Computed values

Formula & Space group & Case & Theory & Result \\
\hline
tetragonal ZrAl$_3$ & - & species: O2 & r2SCAN & −ΔE$_{rxn}$ for O$_2$ uptake 10.65 eV per molecule; relative mass taken up as O$_2$ in the first step 13.9 % \\
triclinic C$_{24}$H$_{38}$Br$_2$NiO$_2$P$_2$ & P$\bar{1}$ & - & r2SCAN+rVV10 & volume 9 Å^3/atom \\
orthorhombic Y$_3$RhPt$_2$In$_2$Ge & Amm2 & - & r2SCAN & Bader volume averaged over Y sites 14.9 Å^3; Bader volume averaged over Rh sites 21.6 Å^3; Bader volume averaged over Pt sites 28.0 Å^3; Bader volume averaged over In sites 22.4 Å^3; Bader volume averaged over Ge sites 19.4 Å^3 \\
hexagonal RaIn$_2$P$_2$ & P6$_3$/mmc & - & r2SCAN & ε$_∞$ (r2SCAN) 11.46 \\